IGZO in P2/m, Si_Ga–V_Ga center, ordered alloy structure; hybrid DFT (HSE06) (remark: the host may rearrange around Si_Ga–v_Ga(+1); Si_Ga–v_Ga can rearrange into a lower defect; shallow levels aren't counted); highest stable charge 1 e
monoclinic gallium oxide, Ge_Ga–Hᵢ center; hybrid DFT (HSE06) (remark: shallow levels aren't counted); highest stable charge 2 e; lowest stable charge 0 e
silicon-I, Bi_Si–S_Si center; hybrid DFT (HSE06) (remark: shallow levels aren't counted); highest stable charge 1 e; lowest stable charge 0 e
C-type yttrium oxide, Al_Y–F_O center; hybrid DFT (HSE06) (remark: shallow levels aren't counted); highest stable charge 2 e; lowest stable charge -1 e
wurtzite gallium nitride, As_N–Mg_Ga center; hybrid DFT (HSE06) (remark: As_N–Mg_Ga(+3) has rearranged away from the named sites; As_N–Mg_Ga can rearrange into a lower defect; shallow levels aren't counted); highest stable charge 3 e
α-quartz silica in P3₂21, Fᵢ–Hᵢ center; hybrid DFT (HSE06) (remark: shallow levels aren't counted); highest stable charge 1 e; lowest stable charge -2 e
rutile TiO2 in P42/mnm, Ga on Ti's site next to Nb on Ti's site; hybrid DFT (HSE06) (remark: sensitive to the host's soft mode; shallow levels aren't counted); highest stable charge 1 e; lowest stable charge -1 e
hexagonal La2O3 in P-3m1, Y on La's site; hybrid DFT (HSE06) (remark: shallow levels aren't counted); highest stable charge 1 e
zinc-blende silicon carbide, Al_Si–Al_Si center; hybrid DFT (HSE06) (remark: shallow levels aren't counted); highest stable charge 0 e; lowest stable charge -2 e
wurtzite zinc oxide, Na_Zn–S_O center; hybrid DFT (HSE06) (remark: Na_Zn–S_O(+5) can rearrange into a lower defect; the host may rearrange around Na_Zn–S_O(+5); Na_Zn–S_O(+5) may not be converged; shallow levels aren't counted); highest stable charge 5 e
monoclinic hafnium oxide in P2₁/c, F_O–Zr_Hf center; hybrid DFT (HSE06) (remark: shallow levels aren't counted); highest stable charge 1 e; lowest stable charge -1 e
wurtzite AlN in P63mc, Y on Al's site next to interstitial H; hybrid DFT (HSE06) (remark: shallow levels aren't counted); highest stable charge 1 e; lowest stable charge -1 e
bixbyite In2O3 in Ia-3, Sn on In's site next to a vacancy of O; hybrid DFT (HSE06) (remark: shallow levels aren't counted); highest stable charge 3 e; lowest stable charge 1 e
zinc-blende cadmium telluride, P_Te–V_Cd center; hybrid DFT (HSE06) (remark: P_Te–v_Cd(+3) can rearrange into a lower defect; P_Te–v_Cd can rearrange into a lower defect; shallow levels aren't counted); highest stable charge 3 e
2H-molybdenum disulfide in P6₃/mmc, C_S–Ta_Mo center; hybrid DFT (HSE06) (remark: shallow levels aren't counted); highest stable charge -1 e; lowest stable charge -2 e
zinc-blende AlAs in F-43m, Si on Al's site next to Te on As's site; hybrid DFT (HSE06) (remark: shallow levels aren't counted); highest stable charge 2 e; lowest stable charge 0 e
rock-salt magnesium oxide, B_Mg–Sc_Mg center; hybrid DFT (HSE06) (remark: shallow levels aren't counted); highest stable charge 2 e
β-silicon nitride, Si_N–Ti_Si center; hybrid DFT (HSE06) (remark: shallow levels aren't counted); highest stable charge 3 e